Formula; Symmetry; Theory; Heat of formation [eV/atom]
orthorhombic Ga₃Zn₂Sc; Cmmm, #65; DFT-r2SCAN; -0.3
cubic AuCaSrP; F-43m, #216; DFT (LDA); -0.9
tetragonal Sn₄CsO₈; I4/m, #87; DFT-r2SCAN; -1.8
tetragonal In₃Co; P4₂/mnm, #136; DFT-r2SCAN; 0.0
tetragonal PtSr₂H₄; I4/mmm, #139; BLYP+D3(BJ)-ATM; -0.8
tetragonal Tl₂SeI₄; I4/mmm, #139; PET-OMAD-S (machine-learned potential); -0.5
monoclinic Ta₂ThO₇; C2/m, #12; DFT-r2SCAN; -3.4
monoclinic PtNb₄; C2/m, #12; DFT-r2SCAN; -0.3
monoclinic VOSe; C2/m, #12; HSE06+D3; -1.6
triclinic Bi₂RaF₁₂; P1, #1; DFT-r2SCAN; -2.5
TlMnCrSe3; P21/m; DFT-r2SCAN; -0.8
tetragonal Ir₉CrV₂; P4/mmm, #123; DFT-PBEsol; -0.4